Computed values

| Crystal | Symmetry | Method | Result | measured |
|---|---|---|---|---|
| Y3Pt4Si4 | Immm | r2SCAN meta-GGA | average Bader volume per Y atom 14.8 Å³; average Bader volume per Pt atom 24.9 Å³; average Bader volume per Si atom 15.0 Å³ | - |
| Y2PdIn | P4/mmm | r2SCAN meta-GGA | volume-normalised absorption cross-section of a small spherical particle in water over 400–700 nm 19 μm²/μm³; volume-normalised absorption cross-section of a small spherical particle in water over 700–1350 nm 7.2 μm²/μm³ | - |
| PBr7 | Pnma | r2SCAN+rVV10 | RMS atomic displacement (P, a axis, 298 K) 0.187 Å; r.m.s. amplitude of vibration of phosphorus parallel to the b axis at 298 K 0.196 Å; root mean square atomic displacement (P, ∥ c, 298 K) 0.195 Å; RMS atomic displacement (Br, a axis, 298 K) 0.216 Å; r.m.s. amplitude of vibration of bromine parallel to the b axis at 298 K 0.221 Å; root mean square atomic displacement (Br, ∥ c, 298 K) 0.222 Å | - |
| VRh5Zn2 | I4/mmm | r2SCAN meta-GGA | unscreened plasma energy of the conduction electrons 4.13 eV; minimum unscreened ħω_p over polarizations 4.06 eV; position of the lowest plasmon resonance 21.69 eV; localised surface plasmon Q factor (−ε_1/ε_2) for 633 nm light 0.26; total solar absorptance of an opaque surface 29 %; T_lum (film thickness 10 nm) 9 % | - |
| La2TaRh3Ge4 | P-4m2 | r2SCAN meta-GGA | nearest-neighbour Rh–Ge distance 2.48 Å; nearest-neighbour Ta–Ge distance 2.63 Å; nearest-neighbour La–Ge distance 3.24 Å | - |
| CoV5O12 | P1 | r2SCAN+U and HSE06 | effective e_33 along the optimum direction 0.61 C m⁻²; largest longitudinal piezoelectric modulus d 5.6 pC/N; maximum shear piezoelectric charge constant 8.7 pC/N; magnitude of the hydrostatic piezoelectric coefficient d_h 4.1 pC/N; maximum longitudinal piezoelectric voltage coefficient g_33* 46.1 mV m/N; max. thickness-mode k² 2.5 % | - |
| cotunnite-type ZrO2 | Pnma | r2SCAN meta-GGA | a 5.577 Å; b 3.350 Å; unit-cell edge length c 6.496 Å; crystal density 6.744 g/cc; mean distance to the closest neighbouring atom 2.151 Å; minimum distance from Zr to any other atom 2.145 Å | ZrO2 (baddeleyite, P21/c): density = 5.89 g/cm³ (specific gravity) |
| BeBr2·H2O | Cmc2_1 | HSE06 hybrid DFT | calculated smallest direct band-gap energy E_g,dir 5.87 eV; bandgap calculated with spin–orbit coupling (SOC) 5.58 eV | - |